First-principles data

## tetragonal SnHgCdGeAs₄ in I4̄, No. 82
MS1 results
unit-cell volume: 430.5 Å³
number of atoms in the cell: 16
volume per atom: 26.90 Å³

## trigonal PbBaBO₃Br in P3, No. 143
r²SCAN results
unit cell volume (7 atoms): 162.1 Å³

## cubic Pt₃CoSi₈ in Pm3̄m, No. 221
HSE06 results
conventional cell volume (Z = 1): 178.6 Å³
volume per atom: 14.89 Å³

## monoclinic Sm₅RbTe₈ in C2/m, No. 12
GGA-PBE results
conventional cell volume: 1106 Å³
number of formula units Z: 2

## tetragonal SnRuMn₂ in I4̄m2, No. 119
r²SCAN results
cell volume (Z = 2): 123.4 Å³

## monoclinic FePb₄Sb₆S₁₄ in P2₁/c, No. 14
rev-vdW-DF2 results
cell volume (50 atoms): 1172 Å³
volume per atom: 23.44 Å³

## monoclinic Ti₃TaNb₄Si₄ in C2/m, No. 12
GGA-PBEsol results
cell volume (24 atoms): 375.2 Å³

## monoclinic Mg₂SrBa₂Sb₄ in C2/m, No. 12
r²SCAN results
unit cell volume (Z = 2): 618.1 Å³
volume per atom: 34.34 Å³

## monoclinic Zn₂MgO₃ in Cc, No. 9
GGA-PBEsol results
unit cell volume (Z = 4): 283.2 Å³

## Fe2CoGa in F-43m
OFR2 results
unit cell volume: 181.1 Å³
number of formula units Z: 4

## cubic BaSnO3 in Pm-3m
HSE06 results
volume of the unit cell: 70.00 Å³
number of atoms in the cell: 5

## monoclinic Bi₃AsS₃Te₃ in Pm, No. 6
r2SCAN+D3(BJ) results
volume of the conventional unit cell (Z = 1): 290.5 Å³

## CaIrO3-type Al2O3 in Cmcm
r²SCAN results
volume of the conventional unit cell: 163.4 Å³
number of atoms in the cell: 20
volume per atom: 8.170 Å³

## Li2BeSnTe4 in I-4
GGA-PBEsol results
unit cell volume (Z = 2): 461.6 Å³

## monoclinic Ga₃LuO₆ in P2₁/c, No. 14
r²SCAN results
unit cell volume: 469.6 Å³
number of formula units Z: 4
volume per atom: 11.74 Å³

## monoclinic NdP₂ in P2₁/c, No. 14
r²SCAN results
volume of the conventional unit cell (Z = 4): 260.5 Å³